Computed values

## triclinic SrCuCr2O8 (P-1)
r2SCAN+U results
mean spins with what they induce (Cu): 1 μB

## triclinic Y2CuGe4O12 (P-1)
r2SCAN+U results
mean spins with what they induce (Cu): 1 μB

## CuMgMn3O8 (Cm)
r2SCAN+U results
mean spins with what they induce (Cu): 1 μB

## cubic perovskite RbCoF3
r2SCAN+U results
mean spins with what they induce (Co): 3 μB

## monoclinic RbCrSnO4 (Pm)
r2SCAN+U results
mean spins with what they induce (Cr): 3 μB

## ZrCoGe (Pnma)
r2SCAN results
mean spins with what they induce (Co): 1.13 μB

## trigonal CuNiInF6 (P-31c)
r2SCAN results
mean spins with what they induce (Ni): 2.08 μB

## monoclinic CuMg2Nb2O8 (C2/c)
r2SCAN+U results
mean spins with what they induce (Cu): 1 μB

## NiCoFeF6 (P42nm)
r2SCAN+U results
mean spins with what they induce (Ni): 2 μB
mean spins with what they induce (Co): 3 μB
mean spins with what they induce (Fe): 4 μB

## NaLa2RuO6 (P21/c)
r2SCAN results
mean spins with what they induce (Ru): 3 μB

## trigonal Ba2MnPtO6 (P-3m1)
r2SCAN+U results
mean spins with what they induce (Mn): 3 μB

## orthorhombic LaCo2In5 (Immm)
r2SCAN results
mean spins with what they induce (Co): 1.16 μB